We ran r2SCAN+rVV10 on Cs₂SrInSb₂ (space group Ibam, no. 72) and found that its λ at the reflectance dip is 440 nm and its reflectance at the dip minimum is 30 %.

We ran r2SCAN + spin-orbit coupling on enargite-type Cu₃SbS₄ (remark: The undoped crystal's own electrons and holes change the coefficient by 10 μV/K or more up to 10²⁰ per cm³ at 300 K, up to 10²⁰ at 600 K and up to 10²¹ at 900 K, and the second set's often at heavier doping and lower temperature too. Those values, of which some even have their sign reversed, hang on the gap, and on giving electrons and holes the same relaxation time. r2SCAN usually makes a gap too narrow. HSE06 gives these bands a gap of 0.49 eV) and found that its intrinsic Seebeck coefficient along the a axis at room temperature is -124 μV K⁻¹, its intrinsic Seebeck coefficient along the a axis at 600 K is -110 μV K⁻¹, its intrinsic Seebeck coefficient along the a axis at 900 K is -78 μV K⁻¹, its intrinsic Sbb(300 K) is -85 μV K⁻¹, its intrinsic Sbb(600 K) is 7 μV K⁻¹ and its intrinsic Sbb(900 K) is 66 μV K⁻¹.